formula & space group & system & theory & remark & result \\
\hline
NiAs-type MgTe & P6$_3$/mmc & under uniaxial strain of +2% in the [11$\bar{2}$0] direction & GGA-PBEsol & - & directionally averaged hole effective mass (harmonic mean) 0.284 mₑ; ΔE vs. the undeformed cell 1.850 meV/atom; applied uniaxial stress (σ > 0 for tension) 1.139 GPa \\
W$_2$SO$_5$ & P4mm & - & HSE06 hybrid DFT & - & directionally averaged hole effective mass (harmonic mean) 1.597 mₑ; maximum phonon frequency at Γ (simulation cell) 1087 1/cm \\
YSi$_2$NbO$_8$ & I$\bar{4}$m2 & - & GGA-PBEsol & - & directionally averaged hole effective mass (harmonic mean) 2.407 mₑ; G$_{VRH}$ 94.61 GPa; VRH Young's modulus 246.5 GPa; single-crystal elastic constant C11 387.5 GPa; single-crystal elastic constant C12 60.27 GPa \\
GeSi$_4$C$_5$ & P3m1 & - & r2SCAN meta-GGA & - & directionally averaged hole effective mass (harmonic mean) 0.548 mₑ \\
SrHOI & P63mc & - & r2SCAN meta-GGA & - & directionally averaged hole effective mass (harmonic mean) 0.890 mₑ \\
Zn₃STeSe & Cc, monoclinic & - & vdW-DF-cx & - & directionally averaged hole effective mass (harmonic mean) 0.277 mₑ \\
Ca4O4Br3Cl & Cm & - & r2SCAN+D3(BJ) & doubtful & directionally averaged hole effective mass (harmonic mean) 1.249 mₑ \\
K2AlInSb2 & Cm & 1 + 1 superlattice & SG4 & doubtful: the gap is so narrow that the bands may be inverted & directionally averaged hole effective mass (harmonic mean) 0.442 mₑ \\